Simulation summary

formula & space group & system & method & remark & result \\
\hline
MnInSn$_2$S$_5$ & P2$_1$ & - & r2SCAN+rVV10 shifted to the HSE06 gap & - & RI at 589 nm (17° from the c axis) 3.15; index of refraction at 11° to the a-axis for a wavelength of 589 nm 3.23; refractive index n$_b$ at 589 nm 3.26 \\
Sc3PdCu2In3 & P-62m & - & r²SCAN & - & bulk modulus B 97 GPa \\
Al$_2$SeS$_2$ & I4$_1$md & hole transport & HSE06 + SOC & - & maximum power factor divided by relaxation time at room temperature 13 ×10¹⁰ W/(m K² s); maximum power factor divided by relaxation time at 600 K 16 ×10¹⁰ W/(m K² s); maximum power factor divided by relaxation time at 900 K 18 ×10¹⁰ W/(m K² s) \\
RhBi$_3$ (102) & Pnma & - & r2SCAN+rVV10 & - & specific surface energy 0.49 J m⁻² \\
NaLi3Si6 & Pnma & - & r²SCAN & - & m$_h$* (∥ a) 0.32 m_e; hole effective mass along the c axis 0.55 m_e; hole effective mass along the b axis 1.5 m_e \\
UPt$_4$Au (110) & F-43m & top layer half a plane of Pt, then UPt$_2$Au & r²SCAN & - & outward displacement of the outermost Pt atoms relative to the slab centre -0.36 Å \\
chalcopyrite MgSiAs$_2$ & I-42d & $\mathrm{O_{As}}$ center & r2SCAN with HSE06 band edges & - & emission FWHM at room temperature for hole capture in charge state -1 0.42 eV \\
Mg$_4$In & I4/m & - & r²SCAN & - & modulus of elasticity in shear 21.4 GPa; Young's modulus E 55.0 GPa; negative ratio of transverse to axial strain 0.29; density 3.14 g/cm3; bulk modulus under hydrostatic loading 43.0 GPa; universal anisotropic index 0.13 \\
InAsSe3 & Cmc21 & - & HSE06 + SOC & - & undoped thermopower at 600 K with ∇T along a -361 μV K⁻¹; undoped thermopower at 900 K with ∇T along a -248 μV K⁻¹; b-axis Seebeck coefficient α$_b$ (undoped, T = 600 K) -832 μV K⁻¹; b-axis Seebeck coefficient α$_b$ (undoped, T = 900 K) -554 μV K⁻¹; thermoelectric power of the undoped crystal parallel to the c axis at 600 K -104 μV K⁻¹; thermoelectric power of the undoped crystal parallel to the c axis at 900 K -150 μV K⁻¹ \\
orthorhombic K$_2$SO$_4$ & - & - & revTPSS & - & elastic tensor component C$_{33}$ 43.4 GPa; elastic tensor component C$_{44}$ 8.6 GPa; elastic tensor component C$_{66}$ 16.8 GPa \\
Cd5ZnSTe5 & P3m1 & - & r²SCAN & - & harmonic average of the effective mass of holes over crystal directions 0.270 m_e \\
La$_2$NiPt$_{0.75}$Ti$_{0.25}$O$_6$ & P2$_1$/c & random solid solution & r2SCAN+U & - & average sphere-integrated spin moment magnitude per Ni atom 1.67 μB \\
Zr$_3$TiO$_8$ & I-42m & +1.6% isotropic strain within the (001) plane & HSE & - & computed energy band gap 5.06 eV \\
HgInSCl & R3m & - & r2SCAN+rVV10 & - & CBM effective mass 0.47 m_e \\
WMoSeTe$_3$ & - & $\mathrm{Bi_{Te}}$ center (site 1 of 3) in a sheet, 1 out of 18 & revTPSS & doubtful: it includes the strain energy of another functional's geometry & energy of substitution 1.55 eV \\
Ba4CuInS6 & P21/c & - & r2SCAN+rVV10 shifted to the HSE06 gap & - & computed offset of the absorption onset above the band gap 0.35 eV; photon energy hν at the 10 per micron onset of direct absorption 3.49 eV; α$_{direct}$ at λ = 589 nm 0.00 per μm; maximum theoretical PV efficiency for a 0.5-micrometer-thick absorber (direct absorption only) 7.0 % \\